## La3CoO in Pm-3m
PBEsol+DMFT results
largest lasting moment of a d shell in the paramagnet: 1.876 μB
largest instantaneous moment of a d shell: 1.984 μB

## Ni₆TiZn₅ in P2/m
DFT (r2SCAN) results
permittivity at 633 nm (ε1): -3.6
permittivity at 633 nm (ε2): 27

## SrAuGe2 in Cmcm
BEEF-vdW results
density of states within about 0.2 eV of the Fermi level: 0.389 states/eV per atom

## LaMg₉Rh₂ in I4₁/amd
DFT (r2SCAN) results
resistivity times mean free path along worst axis: 25.4 ×10⁻¹⁶ Ω m²

## ordered AlP₀.₈Sb₀.₂ in I4̄, biaxially strained by -4.5% in the (001) plane
DFT (PBEsol) results
calculated smallest direct gap: 1.076 eV

## CrRu₃ in Imm2
DFT (r2SCAN) results
Curie Weiss temperature: 660 K

## SrRhIrGa2 in I-4m2
DFT (r2SCAN) results
permittivity at 633 nm (ε1): -4.7
permittivity at 633 nm (ε2): 19

## As₄HfNi₂Pd₂Ti₂ in Pm
DFT (r2SCAN) results
nearest neighbours (Ni–As): 2.32 Å
nearest neighbours (Pd–As): 2.43 Å
nearest neighbours (Hf–As): 2.58 Å
nearest neighbours (Ti–As): 2.59 Å

## Bi₂CsInK₂ in Ibam
r²SCAN+rVV10 results
field gradient Vzz (Cs): -12.6 ×10²¹ V/m²
field gradient's asymmetry (Cs): 0.02
quadrupole coupling size (Cs): 1.05 MHz
highest NQR line (Cs): 0.225 MHz
field gradient Vzz (K): -2.17 ×10²¹ V/m²
field gradient's asymmetry (K): 0.26

## CaFeGe₂Ir in C2
hybrid DFT (HSE06) results
magnetic moment: 0.6 μB per atom

## Gd₂Ti₀.₅Sn₁.₅O₇ in Fd3̄m, statistically disordered mixed crystal
DFT (r2SCAN) results
mean sizes of spin moments in atomic spheres (Gd): 6.85 μB

## CoCuGaZn in F4̄3m
DFT (PBEsol) results
lowest optical phonon at the zone centre (negative if imaginary): 158.4 cm⁻¹

## monoclinic Sc₂Si₂O₇(010) on a rhombohedral MgPdF₆(213̄2̄) substrate
r²SCAN+rVV10 results
work of separation: 1.24 J/m²
shortest distance across: 1.93 Å
interface dipole: -1.35 eV

## Sc4CoCu3 in P4/mmm, (110) surface, 4.5 Å film
DFT (r2SCAN) results
remark: doubtful
work function: 3.5 eV

## CrSb₃C₈N₈H₂₀F₂₄ in P1
r²SCAN+rVV10 results
density: 2.75 g/cm³
energy above competing phases: 192 meV/atom
cohesive energy: 4.08 eV/atom

## AsCNb₂ MAX phase in P6₃/mmc
LAK results
volume: 15 Å³ per atom